Computed values

crystal; symmetry; system; method; electrons' deformation potential [eV]
Cu2ZnSiTeSe3; P1; temperature: 600, bands: hse06, carriers: electrons, doping: 19; strained cells' levels (r²SCAN, without spin-orbit coupling); 6.0
WYBaKO₆; No. 216; temperature: 900, bands: hse06, carriers: electrons, doping: 19; strained cells' levels (r²SCAN, without spin-orbit coupling); 0.5